Computed values

[DFT (r2SCAN)] Y₂Ni₃Al (P6₃/mmc, no. 194): C_abs/V of a small sphere in water (400–700 nm) = 16 μm²/μm³, C_abs/V of a small sphere in water (700–1350 nm) = 4.7 μm²/μm³
[DFT (r2SCAN)] LiCdF4 (P-1): ΔHf = -2.22 eV per atom
[r2SCAN+rVV10 with HSE06 band edges] WSi₂(110) (I4/mmm) contact on SrTiO₃(110) (Pm-3m) (remark: this method failed a lab check: a barrier's change between two metals on one substrate): electron Schottky barrier = 0.16 eV, hole Schottky barrier = 3.17 eV
[DFT (r2SCAN)] Zr₃PbC₂ MAX phase: theoretical E_gap with SO coupling = 0.00 eV
[DFT (r2SCAN)] LaMg₂Ga₂ (I4/mmm, no. 139): lanthanum 5d occupation number per atom = 2.2, band center ε_5d − EF of occupied La states = -1.81 eV, lanthanum 4f occupation number per atom = 0.1, band center ε_4f − EF of occupied La states = -1.26 eV, gallium 4s occupation number per atom = 1.3, band center ε_4s − EF of occupied Ga states = -6.41 eV
[DFT (r2SCAN)] Mg₃Se₂S (Immm, no. 71): mean energy of the longitudinal polar phonons = 41 meV
[r2SCAN+rVV10] Cs₂NaVSe₄ (P2₁/m, no. 11): cesium 5p occupation number per atom = 6.0, cesium 5p band centre (filled states only, valence band top at zero) = -7.85 eV, vanadium 3d occupation number per atom = 3.7, vanadium 3d band centre (filled states only, valence band top at zero) = -2.09 eV, selenium 4p occupation number per atom = 4.8, selenium 4p band centre (filled states only, valence band top at zero) = -1.63 eV
[DFT (r2SCAN)] BeGa2ThN4 (P3121) (remark: without LO-TO splitting): highest phonon wavenumber at q = 0 (without LO–TO splitting) = 771 cm-1